DFT results

crystal  space group  system  method  remark  result
Ti₂SbP  P6₃/mmc, #194  -  the Boltzmann equation for a metal (r2SCAN, scaled by Ziman's formula, with PBEsol's spin-orbit correction)  -  phonon contribution to the resistivity at 77 K from Ziman's formula with the r2SCAN functional and any spin-orbit coupling (SOC) correction 3.19 uOhm cm
KMnCl3  Pnma  -  r2SCAN+U  -  electron DOS effective mass 2.2 m_0; N_C (300 K) 7.9e+19 per cm³; energy distance to the next-lowest conduction band with the same spin orientation 0.00 eV; hole effective mass 4.4 m_0; density of states effective mass of holes 6.7 m_0; effective density of states at the valence band edge at 300 K 4.4e+20 per cm³
Zr3NbC4  R-3m  -  r²SCAN  -  second-order elastic constant C11 494 GPa; second-order elastic constant C12 123 GPa; second-order elastic constant C13 132 GPa; second-order elastic constant C33 488 GPa; second-order elastic constant C44 195 GPa; second-order elastic constant C14 -12.8 GPa
TaTe₃  Cmcm, #63  -  r2SCAN+rVV10  -  Ta 5d partial density of states at the Fermi level per eV per Ta atom 0.51; Te 5s partial density of states at the Fermi level per eV per Te atom 0.019; Te 5p partial density of states at the Fermi level per eV per Te atom 0.37
SO2  P212121  at 8 GPa  HSE06+D3(BJ)  -  lowest zone-center optical phonon frequency (negative if imaginary) 96.65 1/cm
Yb6NpO12  R-3  -  r2SCAN+U  -  distance to the convex hull 0.0 meV/atom; volumetric mass density 9.60 g/cc
TaV2Al  P4/mmm  -  r²SCAN  The state that began with all its spins parallel has lost its moments, and lies 170 meV per spin above this order in r2SCAN, which is far less than parallel spins do in the model. So its spins don't follow the model, and none of these values can be relied on; may be wrong, to judge by measurements  AFM ordering temperature (T_N) 2090 K; magnetic transition temperature from mean-field theory (MFT) 2700 K; Weiss temperature -1660 K; magnon bandwidth W 788 meV; spin-wave velocity v_sw (maximum) 200 km/s
LaHfTaO₆  P2₁/m, #11  -  r2SCAN+rVV10  -  total magnetic moment per atom 0.0 μB per atom
MnFe₂Al  F4̄3m, #216  -  r²SCAN  not the ground state  E_f -0.2 eV/atom
Ba2CaCuV2F14  C2/c  -  r2SCAN+U  -  electron DOS effective mass 20 m_0; N_C (300 K) 2.3e+21 per cm³; energy distance to the next-lowest conduction band with the same spin orientation 0.00 eV; energy separation to the opposite-spin conduction band minimum 2.00 eV; density of states effective mass of holes 19 m_0; effective density of states at the valence band edge at 300 K 2.1e+21 per cm³
TaCo2Al  Fm-3m  -  PET-OMat-S (machine-learned potential)  -  mean atomic volume 13 A^3/atom
ScIn₃GaN₅ (112̄0) surface  R3m, #160  slab thickness = 3.4 Å  HSE  -  calculated minimum direct band gap 2.184 eV
HfTiBr₆  P3̄1m, #162  -  LDA  doubtful: it includes the strain energy of another functional's geometry  E_f -1.6 eV/atom
Cd₃ZnS₂Te₂  Pmm2, #25  -  GGA-PBEsol  -  mean atomic volume 28 A^3/atom
MgY2SnN4  I-42m  -  PET-OMat-S (machine-learned potential)  -  mean atomic volume 16 A^3/atom
BaNb₂O₃(PO₄)₂  R3̄c, #167  -  r²SCAN  -  maximum phonon frequency 1191 1/cm; mean vibrational frequency 443 1/cm; Debye temperature from the mean lattice vibrational frequency 850 K; largest phonon band gap 14 1/cm; energy of zero-point lattice vibrations 82.4 meV/atom; c_V(298 K) 0.491 J/(g K)
LaOH  R3̄m, #166  -  HSE  -  calculated largest energy gap near the Fermi level 4.139 eV; calculated energy separation between the highest filled and lowest empty states 4.139 eV
CdZn(NH₂)F₃  Pmn2₁, #31  -  derived from HSE06, and from the study of self-trapping (r2SCAN, with the carrier's self-interaction removed), with any spin-orbit correction  -  calculated E_g (incl. any SOC shift) − STH level depth 1.77 eV
KU₂Te₆  Immm, #71  -  GGA-PBEsol  -  N(E) within ~0.2 eV of E_F 1.679 states/eV per atom; spin polarization around the Fermi energy 92.34 %; maximum local spin moment 1.916 μ_B
Ce₅ThS₆  C2/m, #12  -  r²SCAN  -  total DOS at the Fermi energy calculated with SOC 0.82 per eV per atom
Na₆Ga₂As₃P  Cm, #8  -  HSE  -  calculated band-gap energy 1.5 eV
ScTaO4  I41md  -  GW (G0W0@HSE06)  -  calculated minimum direct band gap 5.657 eV
La₂CoSi  P2₁/m, #11  -  r²SCAN  -  total magnetic moment per atom 0.0 μB per atom
Pb4SnSe3Te2  R3m  +1.5% biaxial strain in the (11-20) plane  HSE  doubtful: the cells may differ in a second way, such as a distortion that only some of them made, so their differences needn't come from the stated change  calculated band-gap energy 0.8 eV
BaSrAuAs  F-43m  -  r2SCAN and r2SCAN+rVV10  signs depend on the cell's orientation  r41 (electronic contribution) 0.61 pm/V
C₁₀H₈BrNO₂  P1̄, #2  -  r2SCAN+rVV10 shifted to the HSE06 gap  -  refractive index in the long-wavelength limit 1.81; electronic contribution to the dielectric constant 3.29; optical constant n at 589 nm 1.87; zero-frequency electronic birefringence Δn(0) 0.413; birefringence Δn at 589 nm 0.480; Abbe number 19
Fe3Co2Ni2  R3m  Pd substituting for Ni (site 2 of 2), 25% Pd  r²SCAN  -  N(E) within ~0.4 eV of E_F 0.925 states/eV per atom; spin polarization around the Fermi energy -70.70 %; total magnetic moment per cell 26.81 μ_B; maximum local spin moment 2.964 μ_B
Bi₂InS₄Cl  C2/m, #12  -  r2SCAN+rVV10  -  bulk modulus B_0 49 GPa
Ti₂NiRh₅  Pbam, #55  -  r²SCAN  -  mean atomic volume 14 A^3/atom
Zr₆ON  R32, #155  -  r²SCAN  -  R(450 nm) 51 %; R(550 nm) 52 %; R(633 nm) 53 %; R(650 nm) 53 %
YZrRhIr  P4mm  -  r²SCAN  -  R(450 nm) 39 %; R(550 nm) 45 %; R(633 nm) 49 %; R(650 nm) 50 %
VCl₂F  C2/m, #12  -  r2SCAN+U+rVV10  -  ⟨V_Bader⟩(V) 8.7 Å3; ⟨V_Bader⟩(Cl) 27.9 Å3; ⟨V_Bader⟩(F) 13.4 Å3